Calculations on tetragonal Zr₂CN (P4/mmm) with r2SCAN yield an intrinsic resistivity at 300 K of 14.2 micro-ohm cm. Calculations on NbTi2C2N (P3m1) (on the lattice of HfTi2C2N) with r2SCAN yield an intrinsic resistivity at 300 K of 41.2 micro-ohm cm. With r2SCAN, we obtain for Sc2GaN (R-3m) an intrinsic resistivity at 300 K of 31.0 micro-ohm cm. With r2SCAN, we obtain for hexagonal MoRu₃ (P6₃/mmc) an intrinsic resistivity at 300 K of 22.6 micro-ohm cm. Calculations on rhombohedral SrY₂Al₉ (R3̄m) with r2SCAN yield an intrinsic resistivity at 300 K of 28.5 micro-ohm cm. Calculations on orthorhombic Zn₂SbTe (Amm2) with PBEsol yield an intrinsic resistivity at 300 K of 28.5 micro-ohm cm. Calculations on orthorhombic La₂PdZn (Amm2) with r2SCAN yield an intrinsic resistivity at 300 K of 112.7 micro-ohm cm. With PBEsol + SOC, we obtain for orthorhombic Nb₄AuIn (Cmmm) an intrinsic resistivity at 300 K of 23.0 micro-ohm cm. With PBEsol, we obtain for Ti6O (P-31m) an intrinsic resistivity at 300 K of 62.2 micro-ohm cm. With PBEsol + SOC, we obtain for IrSn2 (Fm-3m) an intrinsic resistivity at 300 K of 18.0 micro-ohm cm. With r2SCAN, we obtain for tetragonal SrAg₂GeSi (I4mm) an intrinsic resistivity at 300 K of 11.4 micro-ohm cm. With r2SCAN, we obtain for orthorhombic ZrMo₃B₄ (Pmm2) an intrinsic resistivity at 300 K of 25.2 micro-ohm cm. With PBEsol, we obtain for tetragonal ScMn₂Al₅ (I4/mmm) an intrinsic resistivity at 300 K of 22.0 micro-ohm cm. Calculations on trigonal SrMgCu₂Zn₂ (P3̄m1) with PBEsol yield an intrinsic resistivity at 300 K of 8.4 micro-ohm cm. Calculations on hexagonal ZrCu₂Sn (P6₃/mmc) with r2SCAN yield an intrinsic resistivity at 300 K of 26.2 micro-ohm cm. With PBEsol, we obtain for tetragonal TaNi₂B₂ (I4/mmm) (cell parameters taken from HfNi₂B₂) an intrinsic resistivity at 300 K of 17.3 micro-ohm cm. Calculations on tetragonal TiW₂Al₂ (P4/mbm) with r2SCAN yield an intrinsic resistivity at 300 K of 52.2 micro-ohm cm. With PBEsol, we obtain for orthorhombic TaNbCo (Fmmm) an intrinsic resistivity at 300 K of 40.2 micro-ohm cm. Calculations on tetragonal BaScPt₂Zn (I4̄m2) with PBEsol yield an intrinsic resistivity at 300 K of 29.5 micro-ohm cm. With r2SCAN, we obtain for CaPdIn4 (Cmcm) an intrinsic resistivity at 300 K of 16.0 micro-ohm cm. With PBEsol, we obtain for BaIrGe3 (I4mm) an intrinsic resistivity at 300 K of 24.7 micro-ohm cm. With r2SCAN, we obtain for orthorhombic TiVGe (Pmm2) an intrinsic resistivity at 300 K of 28.1 micro-ohm cm. With PBEsol, we obtain for cubic CuInSn (F4̄3m) an intrinsic resistivity at 300 K of 7.5 micro-ohm cm. With PBEsol, we obtain for trigonal RuCuNiAl₃ (P3m1) an intrinsic resistivity at 300 K of 17.3 micro-ohm cm.